Calculated properties

compound  space group  case  method  result  measured
Zn₃HfNbN₅  P2₁, monoclinic  temperature: 300  HSE  κ_L along the highest-κ_L direction (BTE, HSE06, 300 K) 15.99 W m⁻¹ K⁻¹; mean phonon thermal conductivity κ_ph at 300 K for isotopically pure material (Boltzmann transport, HSE06) 15.07 W m⁻¹ K⁻¹; fractional four-phonon scattering rate Γ_4/Γ_tot of heat-carrying phonons at 300 K from the HSE06 Boltzmann transport equation (BTE) 4.0 %; phonon mean free path at which the normalized cumulative κ_L reaches 0.5 (BTE with HSE06, T = 300 K) 155.4 nm; lattice thermal conductivity along the a axis at 300 K from the Boltzmann transport equation with HSE06 15.97 W m⁻¹ K⁻¹; κ_L along b at 300 K (BTE, HSE06) 15.15 W m⁻¹ K⁻¹  -
BeP₂N₄  I4̄2d, tetragonal  temperature: 300  HSE  κ_L along the highest-κ_L direction (BTE, HSE06, 300 K) 162.91 W m⁻¹ K⁻¹; mean phonon thermal conductivity κ_ph at 300 K for isotopically pure material (Boltzmann transport, HSE06) 160.61 W m⁻¹ K⁻¹; fractional four-phonon scattering rate Γ_4/Γ_tot of heat-carrying phonons at 300 K from the HSE06 Boltzmann transport equation (BTE) 1.0 %; phonon mean free path at which the normalized cumulative κ_L reaches 0.5 (BTE with HSE06, T = 300 K) 236.2 nm; lattice thermal conductivity along the a axis at 300 K from the Boltzmann transport equation with HSE06 158.92 W m⁻¹ K⁻¹; κ_L along b at 300 K (BTE, HSE06) 158.92 W m⁻¹ K⁻¹  -
Sn(SeO₃)₂  P2₁/c, monoclinic  temperature: 300, grain: 50  HSE  κ_L along the highest-κ_L direction (BTE, HSE06, 300 K) 5.24 W m⁻¹ K⁻¹; mean phonon thermal conductivity κ_ph at 300 K for isotopically pure material (Boltzmann transport, HSE06) 4.21 W m⁻¹ K⁻¹; fractional four-phonon scattering rate Γ_4/Γ_tot of heat-carrying phonons at 300 K from the HSE06 Boltzmann transport equation (BTE) 20.7 %; phonon mean free path at which the normalized cumulative κ_L reaches 0.5 (BTE with HSE06, T = 300 K) 33.5 nm; lattice thermal conductivity along the a axis at 300 K from the Boltzmann transport equation with HSE06 5.23 W m⁻¹ K⁻¹; κ_L along b at 300 K (BTE, HSE06) 3.07 W m⁻¹ K⁻¹  -
ScHO  P2₁/c, monoclinic  -  HSE  κ_L along the highest-κ_L direction (BTE, HSE06, 300 K) 37.63 W m⁻¹ K⁻¹  -
γ′-V₂O₅  -  temperature: 300  HSE  κ_L along the highest-κ_L direction (BTE, HSE06, 300 K) 2.46 W m⁻¹ K⁻¹; mean phonon thermal conductivity κ_ph at 300 K for isotopically pure material (Boltzmann transport, HSE06) 1.48 W m⁻¹ K⁻¹; fractional four-phonon scattering rate Γ_4/Γ_tot of heat-carrying phonons at 300 K from the HSE06 Boltzmann transport equation (BTE) 35.9 %; phonon mean free path at which the normalized cumulative κ_L reaches 0.5 (BTE with HSE06, T = 300 K) 1.8 nm; lattice thermal conductivity along the a axis at 300 K from the Boltzmann transport equation with HSE06 0.90 W m⁻¹ K⁻¹; κ_L along b at 300 K (BTE, HSE06) 2.46 W m⁻¹ K⁻¹  V2O5 (Pmmn): thermal conductivity = 4.4 W/(m K) (298 K)
GaSiO₃  P3̄1m, trigonal  -  HSE  κ_L along the highest-κ_L direction (BTE, HSE06, 300 K) 50.75 W m⁻¹ K⁻¹; increase in lattice thermal conductivity on isotopic purification at 300 K (HSE06) 1.3 %  -
ZnBeTe₂  I4̄2d, tetragonal  temperature: 300  HSE  κ_L along the highest-κ_L direction (BTE, HSE06, 300 K) 16.48 W m⁻¹ K⁻¹; mean phonon thermal conductivity κ_ph at 300 K for isotopically pure material (Boltzmann transport, HSE06) 17.13 W m⁻¹ K⁻¹; fractional four-phonon scattering rate Γ_4/Γ_tot of heat-carrying phonons at 300 K from the HSE06 Boltzmann transport equation (BTE) 9.0 %; phonon mean free path at which the normalized cumulative κ_L reaches 0.5 (BTE with HSE06, T = 300 K) 186.3 nm; lattice thermal conductivity along the a axis at 300 K from the Boltzmann transport equation with HSE06 16.48 W m⁻¹ K⁻¹; κ_L along b at 300 K (BTE, HSE06) 16.48 W m⁻¹ K⁻¹  -
CuAlSeS  I2₁2₁2₁, orthorhombic  -  HSE  κ_L along the highest-κ_L direction (BTE, HSE06, 300 K) 5.09 W m⁻¹ K⁻¹  -
Mg₂NbN₃  P2₁/c, monoclinic  temperature: 300, grain: 50  HSE  κ_L along the highest-κ_L direction (BTE, HSE06, 300 K) 7.88 W m⁻¹ K⁻¹; mean phonon thermal conductivity κ_ph at 300 K for isotopically pure material (Boltzmann transport, HSE06) 7.33 W m⁻¹ K⁻¹; fractional four-phonon scattering rate Γ_4/Γ_tot of heat-carrying phonons at 300 K from the HSE06 Boltzmann transport equation (BTE) 6.3 %; phonon mean free path at which the normalized cumulative κ_L reaches 0.5 (BTE with HSE06, T = 300 K) 50.5 nm; lattice thermal conductivity along the a axis at 300 K from the Boltzmann transport equation with HSE06 6.54 W m⁻¹ K⁻¹; κ_L along b at 300 K (BTE, HSE06) 7.88 W m⁻¹ K⁻¹  -
Bi₂Ti₂O₇  P2₁, monoclinic  temperature: 300  HSE  κ_L along the highest-κ_L direction (BTE, HSE06, 300 K) 1.81 W m⁻¹ K⁻¹; mean phonon thermal conductivity κ_ph at 300 K for isotopically pure material (Boltzmann transport, HSE06) 1.33 W m⁻¹ K⁻¹; fractional four-phonon scattering rate Γ_4/Γ_tot of heat-carrying phonons at 300 K from the HSE06 Boltzmann transport equation (BTE) 17.4 %; phonon mean free path at which the normalized cumulative κ_L reaches 0.5 (BTE with HSE06, T = 300 K) 7.4 nm; lattice thermal conductivity along the a axis at 300 K from the Boltzmann transport equation with HSE06 1.81 W m⁻¹ K⁻¹; κ_L along b at 300 K (BTE, HSE06) 1.15 W m⁻¹ K⁻¹  -